Calculated properties

MgHfN2 (R-3m) by HSE -> calculated E_g 2.18 eV
BiFeSe (Pbca) by HSE -> calculated E_g 0.00 eV
MgHf2O5 (Cmcm) by GW (G₀W₀@r2SCAN) -> calculated E_g 7.16 eV
Rb2K3NaBr6 (C2/m) by HSE -> calculated E_g 5.48 eV
ordered Hg0.75Zn0.25S (P-43m) by GW (G₀W₀@r2SCAN) -> calculated E_g 0.93 eV
PbHgSe2 (P3m1) by MN12-SX -> calculated E_g 0.81 eV
MgSc2HfO6 (R-3) by HSE -> calculated E_g 6.44 eV
CsCl4F (C2/m) by HSE -> calculated E_g 3.81 eV
PdNi2Al (P4/mmm), -0.5% uniaxial deformation along [001] by HSE -> calculated E_g 0.00 eV
LaLiSTe (R-3m), +1.5% biaxial strain in the (10-10) plane, other dimensions held by r2SCAN+SOC -> calculated E_g 2.24 eV
InB3N2As2 (Pmm2) by LAK -> calculated E_g 0.27 eV
ordered Al0.625Ga0.375N (C222) by HSE -> calculated E_g 3.77 eV
C16H12FNO5S (P-1) by HSE -> calculated E_g 4.44 eV
Sr6InGe2 (Immm) by r²SCAN -> calculated E_g 0.00 eV
Ca2Au4ZnGa3 (P-4m2) by r²SCAN -> calculated E_g 0.00 eV
ordered Ge0.5Si0.5S2 (I-4) by GW (G₀W₀@r2SCAN) -> calculated E_g 4.18 eV
CuUCl6 (C2/m) by r2SCAN+rVV10 -> calculated E_g 0.48 eV
PdTe2 (palladium ditelluride) (Pa-3), at p = 4 GPa by HSE -> calculated E_g 0.00 eV [expt.: PdTe2 (C6, P-3m1) at ambient pressure: band gap = 0 eV (a metal, no gap)]
CoRuNi2 (Pmm2), Pmm2 order by BEEF-vdW -> calculated E_g 0.00 eV
Ba3Rh8B6 (Fmmm) by r²SCAN -> calculated E_g 0.00 eV
KSiC11NF6 (Pm) by HSE -> calculated E_g 0.58 eV
Zr3Ag5 (P4/mmm), (110) surface, 9.4 Å film by r²SCAN -> calculated E_g 0.00 eV
U6Co12Ge4C (Im-3m) by r²SCAN -> calculated E_g 0.00 eV
TiCrFeGa (F-43m) by HSE -> calculated E_g 0.91 eV